We ran r2SCAN+rVV10 on K$_{3}$Tl$_{5}$Br$_{8}$ (R$\bar{3}$m) and found that its energy above hull is 23 meV/atom, its cohesive energy is 2.97 eV/atom, its density is 5.17 g/cm³ and its formation energy with spin-orbit coupling is -1.262 eV/atom. We ran r2SCAN+rVV10 on Sr2SnGeTe4 (P2/m) and found that its energy above hull is 102 meV/atom, its cohesive energy is 3.69 eV/atom, its density is 5.45 g/cm³ and its formation energy with spin-orbit coupling is -0.996 eV/atom. We ran r2SCAN+rVV10 on KPbDyBr$_{6}$ (P$\bar{3}$1c) (remark: 4f levels left out) and found that its energy above hull is 27 meV/atom, its density is 4.49 g/cm³ and its formation energy with spin-orbit coupling is -1.706 eV/atom. We ran r2SCAN+rVV10 on MgGa$_{2}$Se$_{2}$S$_{2}$ (R$\bar{3}$m) and found that its energy above hull is 0.0 meV/atom, its cohesive energy is 3.82 eV/atom and its density is 4.07 g/cm³. When C15H18ClNO2 (P21) is calculated with r2SCAN+rVV10, the energy above hull is 174 meV/atom, the cohesive energy is 4.78 eV/atom and the density is 1.46 g/cm³. When Cs$_{2}$OsCl$_{5}$F (I4mm) is calculated with r2SCAN+rVV10, the energy above hull is 5 meV/atom, the cohesive energy is 3.68 eV/atom, the density is 4.25 g/cm³ and the formation energy with spin-orbit coupling is -1.720 eV/atom. When Hf$_{3}$Pd$_{4}$Bi$_{2}$Sb$_{2}$ (I$\bar{4}$2m) is calculated with r2SCAN meta-GGA, the energy above hull is 0.0 meV/atom, the cohesive energy is 4.74 eV/atom, the density is 10.49 g/cm³ and the formation energy with spin-orbit coupling is -0.614 eV/atom. When Ca$_{2}$GeS$_{3}$ (Immm) is calculated with r2SCAN meta-GGA, the energy above hull is 107 meV/atom, the cohesive energy is 4.47 eV/atom and the density is 3.10 g/cm³. When Rb$_{2}$PrPmSe$_{4}$ (P2/m) is calculated with r2SCAN+rVV10 (remark: 4f levels left out), the energy above hull is 1 meV/atom and the density is 4.97 g/cm³. We ran r2SCAN+rVV10 on Ca$_{2}$AtBr$_{3}$ (R$\bar{3}$m) and found that its energy above hull is 10 meV/atom, its density is 4.11 g/cm³ and its formation energy with spin-orbit coupling is -2.067 eV/atom. We ran r2SCAN+rVV10 on KGaTe2 (C2/c) and found that its energy above hull is 15 meV/atom, its cohesive energy is 3.06 eV/atom, its density is 4.31 g/cm³ and its formation energy with spin-orbit coupling is -0.818 eV/atom. When In3O3N (R-3m) is calculated with r2SCAN meta-GGA, the energy above hull is 42 meV/atom, the cohesive energy is 4.24 eV/atom and the density is 7.03 g/cm³. We ran r2SCAN+rVV10 on Ba8Rh3O (R-3m) and found that its energy above hull is 44 meV/atom, its cohesive energy is 3.76 eV/atom and its density is 4.98 g/cm³. We ran r2SCAN meta-GGA on barium hexafluorostannate (Fm-3m) and found that its energy above hull is 60 meV/atom, its cohesive energy is 4.63 eV/atom, its density is 3.24 g/cm³ and its formation energy with spin-orbit coupling is -3.306 eV/atom. We ran r2SCAN+rVV10 on K3NaSe4 (Immm) and found that its energy above hull is 61 meV/atom, its cohesive energy is 2.87 eV/atom and its density is 2.95 g/cm³. We ran r2SCAN+rVV10 on ordered GeBr$_{1.5}$Cl$_{0.5}$ (C2/m) and found that its energy above hull is 26 meV/atom, its cohesive energy is 2.95 eV/atom and its density is 3.95 g/cm³. We ran r2SCAN+U on CuRhAsO$_{6}$ (Cc) and found that its energy above hull is 106 meV/atom and its density is 6.04 g/cm³. We ran r2SCAN+rVV10 on C20H26N10O14 (P-1) and found that its energy above hull is 465 meV/atom, its cohesive energy is 4.53 eV/atom and its density is 1.73 g/cm³. We ran r2SCAN meta-GGA on Cs$_{2}$YNpO$_{6}$ (R$\bar{3}$m) and found that its energy above hull is 88 meV/atom, its cohesive energy is 5.47 eV/atom, its density is 6.15 g/cm³ and its formation energy with spin-orbit coupling is -2.822 eV/atom. When Fr$_{2}$NaSb (P6$_{3}$/mmc) is calculated with r2SCAN+rVV10, the energy above hull is 0.0 meV/atom, the density is 5.21 g/cm³ and the formation energy with spin-orbit coupling is -0.523 eV/atom. We ran r2SCAN+rVV10 on K$_{2}$NpI$_{6}$ (R$\bar{3}$) and found that its energy above hull is 22 meV/atom, its cohesive energy is 3.12 eV/atom, its density is 4.56 g/cm³ and its formation energy with spin-orbit coupling is -1.382 eV/atom. We ran r2SCAN+rVV10 on C$_{12}$H$_{15}$N$_{7}$O$_{2}$ (P2$_{1}$/m) and found that its energy above hull is 138 meV/atom, its cohesive energy is 4.85 eV/atom and its density is 1.56 g/cm³. We ran r2SCAN+rVV10 on K$_{2}$UO$_{2}$Br$_{4}$ (C2/m) and found that its energy above hull is 0.0 meV/atom, its cohesive energy is 4.38 eV/atom, its density is 4.39 g/cm³ and its formation energy with spin-orbit coupling is -2.219 eV/atom. When K$_{2}$InPuF$_{8}$ (I$\bar{4}$m2) is calculated with r2SCAN meta-GGA, the energy above hull is 68 meV/atom, the cohesive energy is 4.52 eV/atom, the density is 5.38 g/cm³ and the formation energy with spin-orbit coupling is -3.306 eV/atom.